Simulation summary

| Crystal | Symmetry | Case | Theory | Result |
|---|---|---|---|---|
| MgZnV<sub>2</sub>O<sub>6</sub> | Cm, no. 8 | - | r2SCAN+U | Mg-site V<sub>zz</sub> -1.81 ×10²¹ V/m²; EFG asymmetry (Mg) 0.82; Mg quadrupolar coupling magnitude 8.73 MHz; highest NQR transition frequency for Mg 2.38 MHz; Zn-site V<sub>zz</sub> 9.51 ×10²¹ V/m²; EFG asymmetry (Zn) 0.54 |
| Pbcn Mo2C(101) on P-31m InSiTe3(0001) | - | - | r2SCAN+rVV10 | shortest film–substrate distance 2.46 Å; interfacial dipole shift -0.600 eV |
| TiSi<sub>2</sub>O<sub>6</sub> | C2/c, no. 15 | Si self-interstitial, at the allowed chemical potentials that minimize its formation energy | r2SCAN with HSE06 band edges | formation energy (charge +4, Fermi level at VBM) -9.53 eV |
| Mg<sub>6</sub>Sn<sub>5</sub>Bi | Immm, no. 71 | - | r²SCAN | R at λ = 450 nm 70 %; R at λ = 550 nm 67 %; R at λ = 633 nm 71 %; R at λ = 650 nm 72 % |
| Hf<sub>2</sub>Te<sub>3</sub> | P6<sub>3</sub>/mmc, no. 194 | - | r2SCAN+rVV10 | shear modulus 20 GPa; Young's modulus 50 GPa |
| La<sub>4</sub>HfN<sub>5</sub>(101) surface | I4, no. 79 | top layer La, then N, La, N and Hf and, on the other side, top layer N, then La | r²SCAN | average surface energy 1.02 J/m²; average of the principal surface stresses (mean of both faces, tension positive) 1.4 N/m |
| SrCuAu4Ga2 | R-3m | - | r²SCAN | ρλ product along the least favorable axis 41.9 ×10⁻¹⁶ Ω m² |
| LuScO<sub>3</sub> (lutetium scandium oxide) | P6<sub>3</sub>/mmc, no. 194 | (11-20)-oriented surface, d<sub>slab</sub> = 5.3 Å | GGA-PBEsol | calculated band gap E<sub>g</sub> 2.54 eV |